Simulation summary

Formula, Space group, Functional, Result
SnCu3, "P63/mmc, No. 194", r2SCAN meta-GGA, mean Bader charge on copper atoms -0.07 e; mean Bader charge on tin atoms 0.21 e
V5CoIr4, P4/mmm, r2SCAN meta-GGA, mean Bader charge on vanadium atoms 1.14 e; mean Bader charge on cobalt atoms -0.84 e; mean Bader charge on iridium atoms -1.22 e
SnPd4Se8, "F-43m, No. 216", r2SCAN meta-GGA, mean Bader charge on palladium atoms 0.30 e; mean Bader charge on tin atoms 1.04 e; mean Bader charge on selenium atoms -0.28 e
SrTl2LiBr5, "Cmc21, No. 36", r²SCAN+rVV10, mean Bader charge on lithium atoms 0.90 e; mean Bader charge on thallium atoms 0.69 e; mean Bader charge on strontium atoms 1.58 e; mean Bader charge on bromine atoms -0.77 e